Computed values

Within r2SCAN meta-GGA, Pd2AgZn3 (P4/mmm, #123) is found to have an interband ε2 at 3 eV of 6.4 and an interband ε2 at 5 eV of 5.7.

Zr3Fe2In3 (P-62m, #189) was studied in r2SCAN meta-GGA, where its interband ε2 at 0.5 eV equals 63, its interband ε2 at 0.75 eV equals 42, its interband ε2 at 1 eV equals 29, its interband ε2 at 1.25 eV equals 32, its interband ε2 at 1.5 eV equals 28 and its interband ε2 at 2 eV equals 19.

MgCoPd6 (P4/mmm) was studied in r2SCAN meta-GGA, where its interband ε2 at 3 eV equals 12 and its interband ε2 at 5 eV equals 5.2.

CaAg2Ge (P4/nmm, #129) was studied in r2SCAN meta-GGA, where its interband ε2 at 0.5 eV equals 5.1, its interband ε2 at 0.75 eV equals 10, its interband ε2 at 1 eV equals 11, its interband ε2 at 1.25 eV equals 18, its interband ε2 at 1.5 eV equals 31 and its interband ε2 at 2 eV equals 32.